Simulation summary

| compound | theory | result |
|---|---|---|
| tetragonal MgGeP₂ (110)/trigonal CaCd₂Sb₂ (0001) heterostructure | r²SCAN+rVV10 with HSE06 band edges | valence band lineup (MgGeP₂ measured from CaCd₂Sb₂) -0.884 eV; conduction band lineup (MgGeP₂ measured from CaCd₂Sb₂) 0.623 eV |
| rhombohedral InBO₃ (101̄1)/monoclinic Ta₂O₅ (100) heterostructure | r²SCAN+rVV10 with HSE06 band edges | valence band lineup (InBO₃ measured from Ta₂O₅) 0.421 eV; conduction band lineup (InBO₃ measured from Ta₂O₅) 0.495 eV |
| cubic BN (100)/orthorhombic CoAsS (010) heterostructure | r²SCAN+rVV10 with HSE06 band edges | valence band lineup (BN measured from CoAsS) -0.34 eV; conduction band lineup (BN measured from CoAsS) 3.66 eV |
| cubic ZnTe (110)/hexagonal MoSe₂ (0001) heterostructure | r²SCAN+rVV10 with HSE06 band edges | valence band lineup (ZnTe measured from MoSe₂) -0.0353 eV; conduction band lineup (ZnTe measured from MoSe₂) 0.597 eV |